DFT results

We ran rev-vdW-DF2 on Y2S2Se in R-3m and found that its elastic constant C13 is 13.08 GPa, its elastic constant C33 is 36.00 GPa, its elastic constant C44 is 6.85 GPa and its Poisson's ratio (Hill average) is 0.286. We ran GGA-PBEsol on ordered In0.25Al0.75Sb0.25As0.75 in P3m1 and found that its elastic constant C13 is 32.28 GPa, its elastic constant C33 is 128.5 GPa, its elastic constant C44 is 24.97 GPa, its Poisson's ratio (Hill average) is 0.284, its Vickers hardness (empirical estimate) is 4.725 GPa and its longitudinal speed of sound in a polycrystal is 4.867 km/s. We ran GGA-PBEsol on ZnYAs in P-6m2 and found that its elastic constant C13 is 48.89 GPa, its elastic constant C33 is 126.2 GPa, its elastic constant C44 is 61.63 GPa, its Drude plasma energy (along c) is 2.203 eV, its resistivity times mean free path, ρλ (mean over directions) is 63.75 10⁻¹⁶ Ω m² and its resistivity times mean free path, ρλ (in the basal plane) is 66.34 10⁻¹⁶ Ω m². We ran GGA-PBEsol on ordered Cd0.2Hg0.4Zn0.4S in I-4m2 and found that its elastic constant C13 is 59.35 GPa, its elastic constant C33 is 87.27 GPa, its elastic constant C44 is 29.87 GPa, its Poisson's ratio (Hill average) is 0.355, its longitudinal speed of sound in a polycrystal is 4.029 km/s and its transverse speed of sound in a polycrystal is 1.910 km/s. When MgAgZn2 in I4/mmm is calculated with HSE06 hybrid DFT, the elastic constant C13 is 59.67 GPa, the elastic constant C33 is 75.65 GPa, the elastic constant C44 is 42.60 GPa, the Poisson's ratio (Hill average) is 0.353, the longitudinal speed of sound in a polycrystal is 3.814 km/s and the transverse speed of sound in a polycrystal is 1.819 km/s. When SrIn2F4 in I4/mmm is calculated with vdW-DF2, the elastic constant C13 is 9.28 GPa, the elastic constant C33 is 15.55 GPa, the elastic constant C44 is 12.16 GPa and the Poisson's ratio (Hill average) is 0.216. We ran GGA-PBEsol on AuTi2 in I4/mmm and found that its elastic constant C13 is 141.3 GPa, its elastic constant C33 is 177.3 GPa, its elastic constant C44 is 98.71 GPa, its Poisson's ratio (Hill average) is 0.338, its longitudinal speed of sound in a polycrystal is 4.763 km/s and its transverse speed of sound in a polycrystal is 2.358 km/s. When ordered In0.625Al0.375P in R3m is calculated with GGA-PBEsol, the elastic constant C13 is 41.47 GPa, the elastic constant C33 is 140.0 GPa, the elastic constant C44 is 31.64 GPa, the Poisson's ratio (Hill average) is 0.288, the Vickers hardness (empirical estimate) is 5.466 GPa and the longitudinal speed of sound in a polycrystal is 5.518 km/s. When GaBP2 in R3m is calculated with vdW-DF3-opt2, the elastic constant C13 is 47.88 GPa, the elastic constant C33 is 271.0 GPa, the elastic constant C44 is 66.26 GPa, the Poisson's ratio (Hill average) is 0.213, the Vickers hardness (empirical estimate) is 11.52 GPa and the longitudinal speed of sound in a polycrystal is 7.490 km/s. When ScYCs2O4 in P-3m1 is calculated with GGA-PBEsol, the elastic constant C13 is 36.94 GPa, the elastic constant C33 is 176.4 GPa, the elastic constant C44 is 27.30 GPa, the Poisson's ratio (Hill average) is 0.283, the longitudinal speed of sound in a polycrystal is 5.255 km/s and the transverse speed of sound in a polycrystal is 2.890 km/s.